formula & space group & functional & result \\
\hline
MgCdSn$_{2}$Sb$_{4}$ (magnesium cadmium tin antimonide) & No. 82 & PBEsol & unit cell volume 548.6 Å³; number of formula units Z 2 \\
NaPd$_{2}$H$_{2}$ (sodium palladium hydride) & No. 139 & r²SCAN & conventional cell volume 109.9 Å³; number of formula units Z 2 \\
SbVS$_{4}$ & No. 187 & PBE+D3(BJ) & conventional cell volume 115.2 Å³; number of atoms in the cell 6 \\
Fe-Co-Pd-Au compound Fe$_{2}$Co$_{2}$Pd$_{5}$Au$_{3}$ & No. 8 & EAM (force field) & conventional cell volume 341.0 Å³; number of formula units Z 2; volume per atom 14.21 Å³ \\
Ni$_{5}$S$_{8}$ (nickel sulfide) & No. 216 & r²SCAN & unit cell volume (Z = 4) 826.3 Å³ \\
Ba2ZrTiO6 & P4mm & PET-OMAD-S (machine-learned potential) & unit cell volume (10 atoms) 137.3 Å³; volume per atom 13.73 Å³ \\
SrPd$_{2}$Si$_{2}$ (strontium palladium silicide) & No. 129 & PBEsol & cell volume V (10 atoms) 180.7 Å³; volume per atom 18.07 Å³ \\
Bi4Si3O12 & I-43d & HSE06 & unit cell volume (Z = 4) 1111 Å³ \\
Y$_{2}$C$_{3}$N$_{6}$ & No. 12 & r²SCAN & cell volume (Z = 2) 280.4 Å³ \\
FeTeSe & No. 31 & r2SCAN+rVV10 & unit cell volume (Z = 2) 111.5 Å³ \\
B$_{2}$NSb & No. 187 & rev-vdW-DF2 & volume of the unit cell (4 atoms) 61.57 Å³; volume per atom 15.39 Å³ \\
Mg$_{5}$CaGe$_{2}$O$_{2}$ & No. 44 & LDA & conventional cell volume (20 atoms) 315.2 Å³; volume per atom 15.76 Å³ \\
BaZr$_{3}$O$_{6}$ (barium zirconium oxide) & No. 123 & PBEsol & unit cell volume 139.1 Å³; number of formula units Z 1 \\
CaCuF$_{4}$ (calcium copper fluoride) & No. 36 & r²SCAN & volume of the conventional unit cell 308.6 Å³; number of atoms in the cell 24; volume per atom 12.86 Å³ \\
Sr-Ca-Ag compound Sr$_{3}$Ca$_{2}$Ag & No. 2 & r²SCAN & cell volume 521.2 Å³; number of atoms in the cell 12 \\
arsenopyrite-type FeAsTe & - & r²SCAN & unit cell volume 214.7 Å³; number of atoms in the cell 12 \\
Ag$_{3}$CuGe$_{4}$P$_{4}$S$_{4}$ & No. 160 & PET-MAD-S 1.6 (machine-learned potential) & cell volume (hexagonal axes, Z = 3) 1004 Å³ \\
Sn4BiAsP & P21/m & r²SCAN & cell volume V 372.3 Å³; number of atoms in the cell 14 \\
Hf2Nb(SH)S5 & Cm & r2SCAN+D4 & conventional cell volume (Z = 2) 406.6 Å³ \\
Fe$_{6}$SbSi & No. 123 & PET-OMat-S (machine-learned potential) & unit cell volume 96.64 Å³; number of atoms in the cell 8 \\
Gd2S3-type Y$_{2}$O$_{3}$ & - & SevenNet-0+D3(BJ) (machine-learned potential) & conventional cell volume (Z = 4) 256.0 Å³; volume per atom 12.80 Å³ \\
Ti$_{2}$IrGe$_{5}$ (titanium iridium germanide) & No. 21 & TM & volume of the unit cell 241.8 Å³; number of atoms in the cell 16 \\
Ta$_{6}$CN$_{2}$ & No. 12 & r²SCAN & cell volume V 243.8 Å³; number of formula units Z 2 \\
Ba-Pd-Au compound Ba$_{2}$PdAu & No. 59 & r²SCAN & volume of the conventional unit cell 258.1 Å³; number of formula units Z 2 \\
CaAuSb (calcium gold antimonide) & No. 194 & PBEsol & cell volume 148.7 Å³; number of formula units Z 2 \\
Dy-Au-Sn compound Dy$_{2}$Au$_{2}$Sn & No. 136 & r²SCAN & conventional cell volume (20 atoms) 462.0 Å³ \\
ordered Mg$_{0.5}$Zn$_{0.5}$O & No. 141 & r²SCAN & unit cell volume (16 atoms) 152.0 Å³ \\
Be$_{2}$SnZn$_{2}$Te$_{5}$ (beryllium tin zinc telluride) & No. 44 & r²SCAN & unit cell volume 565.2 Å³; number of atoms in the cell 20 \\
W-Mn compound W$_{8}$Mn & No. 139 & r²SCAN & conventional cell volume 281.0 Å³; number of atoms in the cell 18 \\
Cd3MgS2Te2 & R3m & r²SCAN & cell volume (hexagonal axes) 709.8 Å³; number of atoms in the cell 24; volume per atom 29.58 Å³ \\
InNbO4 & P-4m2 & PBEsol & volume of the unit cell 66.92 Å³; number of formula units Z 1 \\
Ba$_{2}$Co$_{5}$P$_{4}$ (barium cobalt phosphide) & No. 12 & r²SCAN & cell volume (22 atoms) 365.9 Å³ \\